* Mo2Al3 (space group #83): PBEsol lowest optical phonon at the zone centre (negative if imaginary) 153.2 cm⁻¹, resistivity from phonons at 300 K (in the basal plane) 53.73 μΩ cm, resistivity from phonons at 300 K (along c) 16.87 μΩ cm, electron-phonon coupling constant λ 0.376, electrons' mean free path at 300 K 6.102 nm
* Ca2GaAlO5 (space group #46), conduction electrons: HSE06 + spin-orbit coupling Seebeck coefficient at 300 K (doping 1e+18 per cm³) -390 μV/K, Seebeck coefficient at 300 K (doping 1e+19 per cm³) -200 μV/K, Seebeck coefficient at 300 K (doping 1e+20 per cm³) -62 μV/K
* Ir2CoGa (space group Fm-3m): r²SCAN calculated band gap 0.00 eV
* RbLaBeSe3 (space group #63): r2SCAN+rVV10 mean electron effective mass 0.76 m_e